Formula	Symmetry	Functional	Magnetic moment [μB per formula unit]
KCu3Te3	P21/m	HSE06	0.00